Computed values

- La2Mg5Si3 in P4mm: r²SCAN conventional cell volume 227.5 Å³, number of atoms in the cell 10
- Sc2Hf3Ge4 in Pnma: r²SCAN unit cell volume (Z = 4) 692.6 Å³
- quartz (SiO2) in P3121: GGA-PBEsol conventional cell volume 115.5 Å³, number of atoms in the cell 9
- AgGa2BiTe2 in I-4m2: r²SCAN volume of the unit cell 375.6 Å³, number of atoms in the cell 12
- BPS3 in R3: r2SCANh volume of the unit cell (hexagonal axes, 30 atoms) 607.5 Å³
- SrRh3As2 in Imma: r²SCAN unit cell volume (Z = 4) 426.7 Å³
- W3Se2Te4 in P-6m2: rVV10 conventional cell volume (9 atoms) 229.1 Å³
- GaVO4 in C2/m: r²SCAN volume of the conventional unit cell 545.3 Å³, number of formula units Z 8